Computed values

| Crystal | Space group | Theory | Result |
|---|---|---|---|
| Ru2NbAl | P4/mmm | DFT-r2SCAN | cell volume V 58.32 Å³; number of atoms in the cell 4 |
| PbSi2N4 | Pm | GFN1-xTB (tight binding) | conventional cell volume (14 atoms) 178.1 Å³; volume per atom 12.72 Å³ |
| cobalt rhodium selenide (CoRh2Se4) | C2/m | DFT-r2SCAN | cell volume (14 atoms) 260.4 Å³ |
| Ba4Ge3S9Cl2 | P63 | DFT (LDA) | unit cell volume (Z = 2) 938.9 Å³ |
| radium yttrium molybdenum oxide (Ra2YMoO6) | Fm-3m | DFT-HSE06 | volume of the unit cell 601.0 Å³; number of atoms in the cell 40; volume per atom 15.03 Å³ |
| MnWO3F3 | P1 | r²SCAN+U | cell volume 104.7 Å³; number of formula units Z 1; volume per atom 13.09 Å³ |
| MoReS3Te | P3m1 | r²SCAN+D3(BJ)-ATM | volume of the conventional unit cell 116.4 Å³; number of atoms in the cell 6 |
| lead titanium oxide (PbTi2O5) | Pmmn | SevenNet-l3i5 (machine-learned potential) | volume of the unit cell (16 atoms) 235.3 Å³; volume per atom 14.70 Å³ |
| chromium manganese sulfide (CrMn2S3) | C2/m | MACE-MPA-0 (machine-learned potential) | unit-cell volume (Z = 4) 392.1 Å³ |
| Pt4Se3S | Pm-3m | DFT-PBEsol | unit cell volume 137.2 Å³; number of formula units Z 1; volume per atom 17.16 Å³ |
| LuOsPd intermetallic | P3m1 | DFT-r2SCAN | cell volume V (72 atoms) 1268 Å³; volume per atom 17.61 Å³ |
| gallium oxide (Ga8O11) | P21/m | DFT-r2SCAN | unit cell volume (38 atoms) 415.7 Å³ |
| TlAlPo2 | I4/mcm | rMS-RPBEl | volume of the unit cell 539.4 Å³; number of formula units Z 4; volume per atom 33.71 Å³ |
| MoTi3N4 | Pmmm | MACE-MPA-0 (machine-learned potential) | cell volume V (Z = 1) 77.15 Å³ |
| Bi-II | - | DFT-PBE | cell volume V 136.3 Å³; number of atoms in the cell 4; volume per atom 34.07 Å³ |
| scandium gallium chloride (ScGa2Cl5) | C2/c | r²SCAN+rVV10 | unit cell volume 792.6 Å³; number of atoms in the cell 32; volume per atom 24.77 Å³ |